Simulation summary

tetragonal TiCo3Zn2 intermetallic (space group P4/mmm, no. 123) was studied in DFT-PBEsol, where its lowest optical phonon at the zone centre (negative if imaginary) equals 135.8 cm⁻¹.

cubic ScRhPdCd intermetallic (space group F-43m, no. 216) (on the lattice of ScRhNiCd) was studied in HISS, where its lowest optical phonon at the zone centre (negative if imaginary) equals 164.1 cm⁻¹.